Computed values

HSE06 predicts that CrCu3As2 [#115] has a net moment of 0.5 μB/atom.
HSE06 predicts that Cs2ZnGe3S8 [#14] (on the r2SCAN+rVV10 structure) (remark: it relaxed far from the starting structure) has a theoretical band gap of 3.2 eV. In experiments on Cs2ZnGe3S8 (phase not stated), the band gap is 3.32 eV.
r2SCAN predicts that Ca6Sn2O [#164] has an energy above hull of 62 meV/atom, a cohesive energy of 3.63 eV/atom, a density of 3.46 g/cm³ and a formation energy with spin-orbit coupling of -1.198 eV/atom.
r²SCAN shifted to the HSE06 gap + spin-orbit coupling gives Tl2CuAuCl6 [#139] a refractive index at 589 nm (across c) of 0.81 and a refractive index at 589 nm (along c) of 2.62.
HSE06 with spin-orbit coupling predicts that SrSn3Se4 [#6] has a band gap by HSE06 with spin-orbit coupling of 0.13 eV.
r²SCAN+rVV10 predicts that Al(111) on YSi(010) (CrB structure) (remark: this method failed its lab check) has a work of separation of 1.81 J/m², a work of adhesion (at most twice the metal's surface energy) of 1.81 J/m² and a contact angle of 41 degrees.
r2SCAN gives ErCuGe [P63mc] an electrons per atom (filled shells, Ge 4p) of 3.4 and a band centre from the Fermi level (filled shells, Ge 4p) of -3.06 eV.
r2SCAN predicts that NiIn3Sn [#12] has a resistivity times mean free path along worst axis of 13.6 ×10⁻¹⁶ Ω m².
r²SCAN+rVV10 gives Rb2VS3 [#12] an electrons per atom (filled shells, Rb 4p) of 6.0, a band centre from the valence band top (filled shells, Rb 4p) of -11.15 eV, an electrons per atom (filled shells, V 3d) of 3.8, a band centre from the valence band top (filled shells, V 3d) of -2.71 eV, an electrons per atom (filled shells, S 3p) of 4.8 and a band centre from the valence band top (filled shells, S 3p) of -2.81 eV.
r²SCAN+U shifted to the HSE06 gap gives RaLaCrTiO6 [#216] a refractive index at long wavelengths of 2.28, an electronic permittivity of 5.18, a refractive index at 589 nm of 2.36, a Abbe number of 21, an onset of direct absorption at 1 per μm of 4.06 eV and a theoretical onset above band gap of 0.68 eV.
HSE06 gives PbBeZn2Te4 [P3m1] a volume of 31 Å³/atom.
r²SCAN+rVV10 gives tetragonal TiGa3(001)/cubic PbSe(100) a shortest distance across of 2.51 Å.